Calculated properties

r2SCAN+D3(BJ)-ATM predicts that AlB2N2P [No. 156] has a unit-cell volume of 125.2 Å³ and a number of atoms in the cell of 12.

r2SCAN meta-GGA predicts that BaCmSi4N7 [No. 186] has a unit cell volume (26 atoms) of 323.4 Å³.

LAK gives NbMo [Pm-3m] a unit cell volume of 34.88 Å³ and a number of formula units Z of 1.

DFT (PBE) predicts that In3GaNAs3 [R3m] has a unit cell volume (hexagonal axes) of 602.9 Å³ and a number of atoms in the cell of 24.

r2SCAN meta-GGA predicts that Pt10CuAg [Cm] has a unit cell volume of 366.5 Å³, a number of formula units Z of 2 and a volume per atom of 15.27 Å³.

r2SCAN+rVV10 predicts that Ra3S7Th [No. 44] has a cell volume of 654.7 Å³ and a number of atoms in the cell of 22.

DFT (PBEsol) gives MgTe3Zn2 [No. 156] a volume of the unit cell of 177.8 Å³, a number of atoms in the cell of 6 and a volume per atom of 29.63 Å³.

PET-MAD-S 1.6 (machine-learned potential) gives AsBInP [No. 156] a unit cell volume of 77.34 Å³, a number of atoms in the cell of 4 and a volume per atom of 19.33 Å³.